Crystal	Symmetry	Case	Functional	Remark	Result
orthorhombic Sb$_2$Se$_3$(101)/trigonal CaZn$_2$As$_2$(10$\bar{1}$1) interface	-	-	r²SCAN+rVV10 with HSE06 band edges	-	valence-band offset (Sb$_2$Se$_3$ minus CaZn$_2$As$_2$) -1.37 eV; conduction-band offset (Sb$_2$Se$_3$ minus CaZn$_2$As$_2$) -1.24 eV
WPd2Cu	P4/mmm	-	DFT (r2SCAN)	-	ρλ figure of merit along the worst transport axis 11.1 ×10⁻¹⁶ Ω m²
Y$_3$ZnGa$_2$	P4/mmm	-	DFT (r2SCAN)	metallic, and in good metals electrons carry most of the heat	Pugh's ductility index (B/G) 1.67; v$_l$ 4.67 km/s; shear wave velocity 2.69 km/s; mean sound velocity v$_m$ 2.99 km/s; θ$_{Debye}$ 315 K; amorphous limit of the lattice thermal conductivity 0.70 W/(m K)
calcium imide (CaNH)	Pnma	-	r²SCAN shifted to the HSE06 gap	-	computed onset–gap separation (E$_{onset}$ − E$_{gap}$) 0.21 eV; photon energy at which the direct absorption coefficient reaches 10 μm⁻¹ 4.46 eV; direct-transition absorption coefficient α(589 nm) 0.00 per μm; ideal solar cell efficiency η (thickness L = 0.5 μm, direct absorption) 6.0 %
Pd$_5$SnP	P4/mmm	-	hybrid DFT (HSE06)	doubtful: it includes the strain energy of another functional's geometry	ΔH$_f$ -0.72 eV/atom
MoGaOBr$_4$	C2	-	hybrid DFT (HSE06)	-	net magnetic moment μ 0.14 μB/atom
Cu$_2$GaBS$_4$	I$\bar{4}$	-	DFT (r2SCAN)	-	ΔH$_f$ -0.57 eV/atom
Y$_2$MoO$_6$	Ccce	-	hybrid DFT (HSE06)	-	computed lowest direct bandgap 3.729 eV
K2Y2ZrSe6	C2/m	-	r²SCAN+rVV10	-	convex hull distance ΔE$_{hull}$ 12 meV/atom; E$_{coh}$ 4.89 eV/atom; theoretical density 4.17 g/cm³
HfPtGa$_6$	R$\bar{3}$m	-	DFT (r2SCAN)	-	plasma energy 4.69 eV; √⟨v_F²⟩ 7.27 ×10⁵ m/s; product of resistivity and mean free path 17.3 ×10⁻¹⁶ Ω m²; minimum plasma frequency 4.13 eV; highest plasma frequency ω$_p$ in any direction 4.94 eV; resistivity × MFP along the best axis 15.2 ×10⁻¹⁶ Ω m²
Zr$_8$Co$_2$C	C2/m	-	DFT (r2SCAN)	-	plasma energy 2.70 eV; √⟨v_F²⟩ 2.41 ×10⁵ m/s; product of resistivity and mean free path 17.6 ×10⁻¹⁶ Ω m²; minimum plasma frequency 1.74 eV; highest plasma frequency ω$_p$ in any direction 3.72 eV; resistivity × MFP along the best axis 10.2 ×10⁻¹⁶ Ω m²
LiBa$_2$Al(CN$_2$)$_4$	P2$_1$2$_1$2$_1$	-	DFT (r2SCAN)	-	slope of E$_g$ versus pressure 52.1 meV/GPa; computed V(dE_g/dV) -2.31 eV; computed volume deformation potential of the minimum direct band gap -2.57 eV; bulk modulus B 44.4 GPa
Sc$_3$ZrPt$_2$	Pmc2$_1$	-	DFT (r2SCAN)	-	shear modulus of elasticity 33.2 GPa; tensile modulus 90.2 GPa; ν 0.36; theoretical density 8.37 g/cm³; bulk modulus B 105 GPa; universal anisotropic index 1.0
L12 Ni$_3$Sn	-	-	DFT (r2SCAN)	-	imaginary part of the interband dielectric function at 0.5 eV 41; imaginary part of the interband dielectric function at 0.75 eV 87; imaginary part of the interband dielectric function at 1 eV 93; imaginary part of the interband dielectric function at 1.25 eV 65; imaginary part of the interband dielectric function at 1.5 eV 41; imaginary part of the interband dielectric function at 2 eV 18
Ti$_3$Mo$_2$Pt	Cmmm	-	DFT (r2SCAN)	-	DOS at E$_F$ with SOC 0.73 per eV per atom
orthorhombic holmium orthochromite	-	V$_{O}$ (q = 0) center	r²SCAN+U	4f moments left out	net moment change per monovacancy (ΔM$_{vac}$) 0.00 μB